First-principles data

According to r2SCAN+rVV10 shifted to the HSE06 gap, Na2ThBr6 (Pnnm) has a na(589 nm) of 1.80, a refractive index for 589 nm light polarised parallel to the b-axis of 1.82 and a refractive index for 589 nm light polarised parallel to the c-axis of 1.81.
At the r2SCAN+U shifted to the HSE06 gap level, orthorhombic YFe2CmO6 (Pmc21) shows a na(589 nm) of 2.29, a refractive index for 589 nm light polarised parallel to the b-axis of 2.32 and a refractive index for 589 nm light polarised parallel to the c-axis of 2.34.
At the r2SCAN shifted to the HSE06 gap level, hexagonal TlV3O6(SeO3)2 (P63) shows a refractive index at 589 nm (E ⊥ c) of 2.35 and a refractive index for 589 nm light polarised parallel to the c-axis of 2.05.
At the r2SCAN shifted to the HSE06 gap level, orthorhombic La2Cu2O5 (Pbam) shows a na(589 nm) of 2.47, a refractive index for 589 nm light polarised parallel to the b-axis of 2.42 and a refractive index for 589 nm light polarised parallel to the c-axis of 2.94.
According to r2SCAN+rVV10 shifted to the HSE06 gap, rhombohedral GdInTeSe (R3m) has a refractive index at 589 nm (E ⊥ c) of 3.71 and a refractive index for 589 nm light polarised parallel to the c-axis of 4.00.
According to r2SCAN+rVV10 shifted to the HSE06 gap, tetragonal Ba8AuP5 (I-4) has a refractive index at 589 nm (E ⊥ c) of 3.96 and a refractive index for 589 nm light polarised parallel to the c-axis of 3.69.
At the r2SCAN+rVV10 shifted to the HSE06 gap level, monoclinic CuPuCl6 (C2/m) shows a refractive index for 589 nm light polarised parallel to the b-axis of 1.95, a refractive index n for 589 nm light polarised at 53° to the c axis of 2.08 and a refractive index at 589 nm in a direction 33° from the a axis of 2.20.
According to r2SCAN+U shifted to the HSE06 gap, KSr2UO5 (Immm) has a na(589 nm) of 1.86, a refractive index for 589 nm light polarised parallel to the b-axis of 1.85 and a refractive index for 589 nm light polarised parallel to the c-axis of 1.94.
At the r2SCAN shifted to the HSE06 gap level, monoclinic TcO(SO4) (C2/c) shows a refractive index at 589 nm in a direction 27° from the a axis of 1.94, a refractive index for 589 nm light polarised parallel to the b-axis of 2.44 and a refractive index n for 589 nm light polarised at 26° to the c axis of 2.85.
According to r2SCAN+rVV10 shifted to the HSE06 gap, monoclinic Ba2Sb2Se5 (P21) has a refractive index n for 589 nm light polarised at 46° to the c axis of 3.00, a refractive index for 589 nm light polarised parallel to the b-axis of 3.06 and a refractive index at 589 nm in a direction 19° from the a axis of 4.03.
At the r2SCAN shifted to the HSE06 gap level, monoclinic ordered Sc0.125Ga0.875N (Cm) shows a refractive index along c* at a wavelength of 589 nm of 2.33, a refractive index for 589 nm light polarised parallel to the b-axis of 2.34 and a na(589 nm) of 2.35.
According to r2SCAN shifted to the HSE06 gap, monoclinic Tm4O4(BO3)Cl (P21/c) has a refractive index at 589 nm in a direction 8° from the a axis of 1.85, a refractive index for 589 nm light polarised parallel to the b-axis of 1.90 and a RI at 589 nm (close to the ab-plane normal) of 1.90.
At the r2SCAN+rVV10 shifted to the HSE06 gap level, monoclinic NaAg2GeF8 (P2/m) shows a refractive index for 589 nm light polarised parallel to the b-axis of 0.56, a refractive index at 589 nm in a direction 6° from the a axis of 1.48 and a RI at 589 nm (close to the ab-plane normal) of 1.52.
At the r2SCAN+rVV10 shifted to the HSE06 gap level, monoclinic C2H4NaO6P (P2/c) shows a refractive index n for 589 nm light polarised at 8° to the c axis of 1.49, a refractive index for 589 nm light polarised parallel to the b-axis of 1.56 and a RI at 589 nm (almost normal to the bc plane) of 1.57.
At the r2SCAN+rVV10 shifted to the HSE06 gap level, triclinic C25H28N2O12S2 (P1) shows a refractive index at 589 nm in a direction 26° from the a axis of 1.54, an index of refraction at 589 nm along a principal axis tilted 41° from b of 1.80 and a refractive index n for 589 nm light polarised at 47° to the c axis of 2.09.
According to r2SCAN+rVV10 shifted to the HSE06 gap, monoclinic SrTeS2 (C2/c) has a refractive index n for 589 nm light polarised at 9° to the c axis of 2.16, a refractive index for 589 nm light polarised parallel to the b-axis of 3.36 and a RI at 589 nm (almost normal to the bc plane) of 3.26.
At the r2SCAN shifted to the HSE06 gap level, tetragonal KNaLaNbO5 (P4/nmm) shows a refractive index at 589 nm (E ⊥ c) of 1.91 and a refractive index for 589 nm light polarised parallel to the c-axis of 1.90.
According to r2SCAN shifted to the HSE06 gap, monoclinic Ca2YPaN4 (P2/m) has a RI at 589 nm (close to the ab-plane normal) of 2.63, a refractive index at 589 nm in a direction 5° from the a axis of 2.80 and a refractive index for 589 nm light polarised parallel to the b-axis of 2.83.
At the r2SCAN+rVV10 shifted to the HSE06 gap level, monoclinic KHg5Cl11 (C2/m) shows a refractive index at 589 nm in a direction 6° from the a axis of 1.86, a refractive index for 589 nm light polarised parallel to the b-axis of 1.87 and a RI at 589 nm (close to the ab-plane normal) of 2.14.
At the r2SCAN shifted to the HSE06 gap level, glaserite-type Rb3NaRu2O8 shows a refractive index at 589 nm (E ⊥ c) of 1.95 and a refractive index for 589 nm light polarised parallel to the c-axis of 2.01.
According to r2SCAN shifted to the HSE06 gap with spin–orbit coupling, tetragonal Li2Sc2Pd2PbSn (P-4m2) has a refractive index at 589 nm (E ⊥ c) of 4.58 and a refractive index for 589 nm light polarised parallel to the c-axis of 4.55.
According to r2SCAN shifted to the HSE06 gap, monoclinic Sr2GdNbO6 (P21/c) has a RI at 589 nm (close to the ab-plane normal) of 2.06, a refractive index for 589 nm light polarised parallel to the b-axis of 2.06 and a refractive index at 589 nm in a direction 8° from the a axis of 2.07.
According to r2SCAN+rVV10 shifted to the HSE06 gap, monoclinic PbIn2Br4 (C2/m) has a refractive index n for 589 nm light polarised at 19° to the c axis of 2.52, a refractive index for 589 nm light polarised parallel to the b-axis of 2.74 and a refractive index at 589 nm in a direction 49° from the a axis of 2.92.
At the r2SCAN shifted to the HSE06 gap level, rhombohedral Li4Sc3AlSe8 (R-3m) shows a refractive index at 589 nm (E ⊥ c) of 3.11 and a refractive index for 589 nm light polarised parallel to the c-axis of 2.71.
In experiments on SrCrO4 (P21/c), the refractive index is 2.01. At the r2SCAN shifted to the HSE06 gap level, SrCrO4 (P21/c) shows a refractive index for 589 nm light polarised parallel to the b-axis of 2.06, a RI at 589 nm (close to the ab-plane normal) of 2.08 and a refractive index at 589 nm in a direction 6° from the a axis of 2.15.
At the r2SCAN+rVV10 shifted to the HSE06 gap level, triclinic C8H6BrN3O2 (P-1) shows an index of refraction at 589 nm along a principal axis tilted 46° from b of 1.52, an index of refraction at 589 nm along a principal axis tilted 44° from b of 1.91 and a refractive index n for 589 nm light polarised at 25° to the c axis of 2.15.
At the r2SCAN+rVV10 shifted to the HSE06 gap level, Gd3UO4Br4 (Amm2) shows a na(589 nm) of 2.24, a refractive index for 589 nm light polarised parallel to the b-axis of 2.33 and a refractive index for 589 nm light polarised parallel to the c-axis of 2.11.
According to r2SCAN+rVV10 shifted to the HSE06 gap, monoclinic C2H8N6NiS2 (P21/c) has a refractive index for 589 nm light polarised parallel to the b-axis of 1.77, a refractive index n for 589 nm light polarised at 27° to the c axis of 1.97 and a refractive index at 589 nm in a direction 34° from the a axis of 2.06.
According to r2SCAN shifted to the HSE06 gap, epsilon-vanadium oxyphosphate (Cc) has a refractive index n for 589 nm light polarised at 25° to the c axis of 2.10, a refractive index at 589 nm in a direction 51° from the a axis of 2.16 and a refractive index for 589 nm light polarised parallel to the b-axis of 2.17.
When Te (P3121) is measured, the refractive index is 4.71 (single crystal, at 28000 nm, in the basal plane, 293 K) and the refractive index is 6.222 (along c, n_infinity, electronic long-wavelength limit). According to r2SCAN+rVV10 shifted to the HSE06 gap, trigonal Te (P3121) has a refractive index at 589 nm (E ⊥ c) of 7.14 and a refractive index for 589 nm light polarised parallel to the c-axis of 6.90.
According to r2SCAN+rVV10 shifted to the HSE06 gap, rhombohedral FrCmS2 (R-3m) has a refractive index at 589 nm (E ⊥ c) of 2.42 and a refractive index for 589 nm light polarised parallel to the c-axis of 2.32.
According to r2SCAN+rVV10 shifted to the HSE06 gap, LiHCl2 (Cm) has a refractive index for 589 nm light polarised parallel to the b-axis of 1.56, a RI at 589 nm (almost normal to the bc plane) of 1.57 and a refractive index n for 589 nm light polarised at 4° to the c axis of 1.73.